AgRhTe₂ (R-3m, No. 166) by DFT-HSE06 (remark: doubtful: it includes the strain energy of another functional's geometry) => formation energy -0.42 eV per atom
CaB2O2(OH)4 (C2/c) by DFT-r2SCAN => bulk modulus K 77 GPa